SrScSn (P4/nmm) was studied in r²SCAN, where its C$_{abs}$/V of a small sphere in water (400–700 nm) equals 16 μm²/μm³ and its C$_{abs}$/V of a small sphere in water (700–1350 nm) equals 3.6 μm²/μm³.
Within r²SCAN, Na$_5$Bi(P$_2$O$_7$)$_2$ (P$\bar{1}$, #2) is found to have an E_above_hull of 1 meV per atom, a cohesive energy of 4.88 eV atom⁻¹, a density of 3.68 g cm⁻³ and a formation energy E$_f$ calculated with spin–orbit coupling (SOC) of -2.318 eV atom⁻¹.
CaMg$_3$ (Fm$\bar{3}$m, #225) was studied in r²SCAN, where its electronic density of states near the Fermi level (within about 0.2 eV) equals 0.513 states/eV per atom, its ⟨v$_F$⟩ equals 6.790 10⁵ m/s, its shear modulus (VRH average) equals 19.14 GPa, its modulus of elasticity (Hill average) equals 47.99 GPa, its second-order elastic constant C$_{11}$ equals 44.10 GPa and its second-order elastic constant C$_{12}$ equals 26.68 GPa.
Within r²SCAN, 4H hexagonal perovskite barium rhodate is found to have a D(E$_F$) of 0.49 per eV per atom.
Within r2SCAN+rVV10, LaPd$_2$Ag$_3$ (P6/mmm, #191) is found to have an enthalpy of formation of -0.41 eV atom⁻¹.
Within PET-MAD-S 1.6+D3(BJ) (machine-learned potential), MgCdHgSe$_3$ (C222$_1$, #20) (in the MgCdHgS$_3$ lattice) is found to have a compression modulus of 57 GPa.
Experimentally, Ta (Im-3m) has a mean surface energy of 2.5 J/m² (solid-vapor, at the melting point). The (310) surface of Ta (Im-3m) was studied in r²SCAN, where its surface energy γ equals 2.75 J m⁻².
PdCu$_2$ (I4/mmm, #139) was studied in r²SCAN, where its D(E$_F$) equals 0.26 per eV per atom.
Within r2SCAN+rVV10, TaB (010) (Cmcm)/Bi$_2$Te$_2$S (0001) (R$\bar{3}$m) is found to have a smallest cross-interface atomic separation of 2.73 angstrom.
Bi₂SSeTe (P2₁/m) was studied in r2SCAN+D3(BJ), where its lowest zone-centre optic mode frequency (negative when imaginary) equals 37.33 cm-1.
RbICl$_4$ (I4/mcm, #140) was studied in r2SCAN+rVV10, where its Rb-site V$_{zz}$ equals 1.10 ×10²¹ V/m², its Rb-site field-gradient asymmetry parameter equals 0.00, its abs(C$_Q$) for Rb equals 3.55 MHz, its maximum rubidium nuclear quadrupole resonance (NQR) frequency equals 1.77 MHz, its I-site V$_{zz}$ equals -183 ×10²¹ V/m² and its I-site field-gradient asymmetry parameter equals 0.01.
Within r²SCAN, silver zinc phosphate (P2$_1$/c, #14) is found to have an elastic constant C$_{46}$ of 1.5 GPa.
Within r²SCAN, Ti$_2$VGa$_3$ (Immm, #71) is found to have an enthalpy of formation of -0.40 eV atom⁻¹.
DySBr (Pmmn, #59) (T = 300 K) was studied in r2SCAN+rVV10, where its lattice thermal conductivity κ$_L$ equals 3.4 W m-1 K-1, its isotopically pure lattice thermal conductivity equals 3.4 W m-1 K-1, its lattice thermal conductivity of a polycrystal with 100 nm grains equals 2.5 W m-1 K-1, its lattice thermal diffusivity (D$_{lat}$) equals 2.5 mm²/s, its C$_V$ equals 1.36 MJ/(m³ K) and its heat-capacity-weighted anharmonic linewidth (% of frequency) equals 1.6.
C$_{19}$H$_{24}$Cl$_2$N$_2$O$_9$ (P1, #1) was studied in r2SCAN+rVV10, where its average Bader volume per C atom equals 9.3 Å^3, its average Bader volume per H atom equals 5.7 Å^3, its average Bader volume per O atom equals 16.8 Å^3, its average Bader volume per N atom equals 11.2 Å^3 and its average Bader volume per Cl atom equals 5.5 Å^3.
MgSnAsP (Cc, #9) (T = 600 K) was studied in r2SCAN+rVV10, where its percentage ratio of third-order to harmonic forces under classical thermal sampling equals 25, its 4ph percentage of the scattering rate of heat-carrying modes equals 16 and its percentage contribution of tunneling to thermal conductivity equals 2.